{"formula": "As3CSc8Se4", "sg": "R-3m, no. 166", "xc": "DFT (r2SCAN)", "number of 3d electrons per scandium atom in filled states": 1.8, "occupied Sc 3d band center relative to the Fermi level [eV]": -3.24, "number of 2p electrons per carbon atom in filled states": 3.6, "occupied C 2p band center relative to the Fermi level [eV]": -2.63, "number of 4s electrons per arsenic atom in filled states": 1.6, "occupied As 4s band center relative to the Fermi level [eV]": -11.58}
{"formula": "Bi4I2O5", "sg": "P21, no. 4", "xc": "DFT (r2SCAN)", "mean Bader effective charge QB of Bi [e]": 1.87, "mean Bader effective charge QB of O [e]": -1.24, "mean Bader effective charge QB of I [e]": -0.64}
{"formula": "Rb2SnO2", "sg": "P212121", "xc": "DFT (r2SCAN)", "largest linear electro-optic coefficient [pm/V]": 0.64, "maximum electro-optic figure of merit n³r [pm/V]": 4.31, "highest n³r normalized by the relative permittivity in the field direction [pm/V]": 0.63}
{"formula": "B2V4Zr", "sg": "Cmmm, no. 65", "xc": "DFT (r2SCAN)", "Bader volume averaged over Zr sites [Å^3]": 12.5, "Bader volume averaged over V sites [Å^3]": 12.1, "Bader volume averaged over B sites [Å^3]": 12.1}
{"formula": "PtRhTe3", "sg": "R-3m, no. 166", "xc": "r2SCAN+rVV10", "imaginary part of the dielectric constant due to interband transitions at 3 eV": 11, "imaginary part of the dielectric constant due to interband transitions at 5 eV": 6.2}
{"formula": "H6O6Rb3Sc", "sg": "R-3c, no. 167", "case": "electrons in the conduction band", "xc": "r2SCAN+SOC", "maximum power factor per unit relaxation time (PF/τ) at 300 K [×10¹⁰ W/(m K² s)]": 3.0, "maximum power factor per unit relaxation time (PF/τ) at 600 K [×10¹⁰ W/(m K² s)]": 8.2, "maximum power factor per unit relaxation time (PF/τ) at 900 K [×10¹⁰ W/(m K² s)]": 15}
{"formula": "AgInSe5Zn3", "sg": "P1, no. 1", "case": "using the AgZn3InS5 cell parameters", "xc": "DFT-PBEsol", "remark": "doubtful: a control may not isolate what it is meant to, or may not be quite as described", "ε∞ (isotropic average)": 8.235}
{"formula": "AlGaMnO4", "sg": "Cmcm, no. 63", "case": "for T = 600 K", "xc": "r2SCAN+U", "κL,a [W/mK]": 5.4, "κ_lat (b axis) [W/mK]": 4.8, "c-axis lattice thermal conductivity [W/mK]": 10}
{"formula": "Fe3IrZr2", "sg": "R-3m, no. 166", "xc": "DFT (r2SCAN)", "on-site magnetic moment m_Zr [μ_B]": -0.49, "on-site magnetic moment m_Fe [μ_B]": 2.73, "on-site magnetic moment m_Ir [μ_B]": 0.40}
{"formula": "CuPt5Zn4", "sg": "P4/mmm, no. 123", "xc": "DFT (r2SCAN)", "L* (CIELAB colour)": 80, "CIELAB a* (+ red, − green)": 1, "b* (CIELAB color)": 3, "metric chroma C*ab": 3}
{"formula": "Cl5Cs2FNb", "sg": "I4mm, no. 107", "xc": "r2SCAN+rVV10", "convex hull distance ΔE_hull [meV per atom]": 2, "crystal binding energy relative to isolated atoms [eV/atom]": 4.02, "volumetric mass density [g/cm^3]": 3.50}
{"formula": "Ga3Nb5", "sg": "I4/mcm, no. 140", "xc": "DFT (r2SCAN)", "volumetric mass density [g/cm^3]": 8.32, "energy relative to competing phases [meV per atom]": 10, "crystal binding energy relative to isolated atoms [eV/atom]": 5.50, "total density of states (TDOS) at EF [per eV per atom]": 0.52}
{"formula": "Ga2N3Ti5", "sg": "R-3m, no. 166", "xc": "DFT (r2SCAN)", "elastic stiffness C11 [GPa]": 340, "elastic stiffness C12 [GPa]": 85.8, "elastic stiffness C13 [GPa]": 122, "elastic stiffness C33 [GPa]": 322, "elastic stiffness C44 [GPa]": 134, "elastic stiffness C14 [GPa]": -8.8}
{"formula": "BrCl5Rb2Tc", "sg": "I4mm, no. 107", "xc": "r2SCAN+rVV10", "net magnetic moment μ [μ_B/atom]": 0.00}
{"formula": "NiO6PoRa2", "sg": "R-3m, no. 166", "xc": "r2SCAN+U", "conduction-band density-of-states effective mass [m₀]": 0.46, "effective conduction band density of states (300 K) [per cm³]": 7.9e+18, "energy separation to the next conduction band of the same spin [eV]": 0.77, "hole mass [m₀]": 2.3, "hole density-of-states effective mass [m₀]": 5.5, "effective DOS Nv (T = 300 K) [per cm³]": 3.3e+20}
{"formula": "CuAu-ordered GaInSb2", "sg": "P-4m2, no. 115", "xc": "r2SCAN+rVV10", "net magnetic moment μ [μ_B/atom]": 0.00}
{"formula": "Ag5F8In", "sg": "C2/m, no. 12", "case": "(110) face, outermost layer half a plane of Ag, subsurface Ag and F, from the bulk band edges", "xc": "DFT (r2SCAN)", "surface ionisation energy [eV]": 6.67}
{"formula": "AsBa2SbZn", "sg": "P21/m, no. 11", "case": "(100) face, 14.9 Å thick", "xc": "HISS", "theoretical direct gap Eg,dir [eV]": 1.220}
{"formula": "LaPd3Si", "sg": "P4mm", "xc": "DFT (r2SCAN)", "5d-projected local density of states at the Fermi level per eV per lanthanum atom": 0.70, "4f-projected local density of states at the Fermi level per eV per lanthanum atom": 0.086, "4d-projected local density of states at the Fermi level per eV per palladium atom": 0.28, "3p-projected local density of states at the Fermi level per eV per silicon atom": 0.55}
{"formula": "TiF4", "sg": "P-1", "xc": "r2SCAN and r2SCAN+rVV10", "ε∞": 2.41, "ionic contribution to the dielectric constant": 3.49, "RI": 1.55, "Δn": 0.121, "below-gap reflectance": 0.047, "electronic polarizability αe [Å³ per formula unit]": 4.91}
{"formula": "CaMnTi8(PO4)12", "sg": "R-3", "xc": "r2SCAN+U", "elastic stiffness C15 [GPa]": 0.3}
{"formula": "monoclinic FeO6Sr2W", "xc": "r2SCAN+U", "Fe spin moment magnitude (with SOC) [μ_B]": 3.45}
{"formula": "P63/mmc Ti(0001) on P-4m2 InGaSb2(100) [zincblende (110)]", "xc": "r2SCAN+rVV10 with HSE06 band edges", "remark": "this method failed a lab check: a barrier's change between two metals on one substrate", "φBn [eV]": -0.12, "φBp [eV]": 0.23}
{"formula": "amorphous SiO2", "case": "Ga on Si's site, mean over sites", "xc": "hybrid DFT (HSE06)", "remark": "this method failed its lab check; a learned potential made the glass; HSE06 spreads holes too much in silica", "(1−/0) CTL above the VBM [eV]": 1.67, "(1−/0) CTL below the CBM [eV]": 5.82}
{"formula": "C2Ga2Nb3Zr", "sg": "P3m1, no. 156", "case": "neutral carbon vacancy (V_C), under carbon-rich conditions, on the 1c site at fractional coordinates 2/3, 1/3, 0.41", "xc": "DFT (r2SCAN)", "formation enthalpy [eV]": 2.60}
{"formula": "beta-Ga2O3", "case": "sulfur–lithium complex (S_O–Li_Ga)", "xc": "hybrid DFT (HSE06)", "remark": "shallow levels aren't counted", "minimum stable defect charge q [e]": -2}
{"formula": "EuGe2Mg2", "sg": "Fmmm, no. 69", "xc": "DFT-PBEsol", "net magnetic moment μ [μ_B/atom]": 1.40}
{"formula": "Cd2P3SbSi2", "sg": "C2, no. 5", "xc": "r2SCAN+rVV10", "me* [m₀]": 0.25}
{"formula": "F2ORu", "sg": "Pca21, no. 29", "xc": "r2SCAN+rVV10", "convex hull distance ΔE_hull [meV per atom]": 51, "crystal binding energy relative to isolated atoms [eV/atom]": 4.46, "volumetric mass density [g/cm^3]": 5.73}
{"formula": "Y4ScTe5", "sg": "I4/mmm", "xc": "r2SCAN+rVV10", "volume-normalised absorption cross-section of a small spherical particle in water over 400–700 nm [μm²/μm³]": 20, "volume-normalised absorption cross-section of a small spherical particle in water over 700–1350 nm [μm²/μm³]": 14}
{"formula": "CuNi2(PO4)2", "sg": "P21/c", "xc": "r2SCAN+U", "bulk modulus K [GPa]": 106}
{"formula": "C6H14O5", "sg": "C2, no. 5", "case": "under 1.5 GPa pressure", "xc": "rVV10", "lowest zone-centre optic mode frequency (negative when imaginary) [cm^-1]": 73.42}